compound & space group & functional & Frohlich coupling (hole) & Frohlich coupling (electron) \\
\hline
Ga4GeSb2Se & I-42m, #121 & r²SCAN & 0.14 & 0.047 \\
MgZnSe2 & Pmc2_1, #26 & r²SCAN & 1.4 & 0.56 \\